Task: estimate the r2SCAN result for Pt3La7 [P6_3mc].
Answer: E_f -0.84 eV per atom